Hg4SSeTe2 (Pm) by Stillinger-Weber (force field) -> volume of the conventional unit cell 239.4 Å³, number of formula units Z 1
InCo2NaSe4 (P-3m1) by r2SCAN+rVV10 -> cell volume (8 atoms) 179.4 Å³, volume per atom 22.43 Å³
CoRh$_{3}$As$_{4}$P$_{4}$ (No. 1) by GGA-PBEsol -> conventional cell volume 187.0 Å³, number of atoms in the cell 12, volume per atom 15.58 Å³
Y$_{7}$Ir$_{2}$Te$_{2}$ (No. 44) by GGA-PBEsol -> unit cell volume 569.0 Å³, number of atoms in the cell 22, volume per atom 25.87 Å³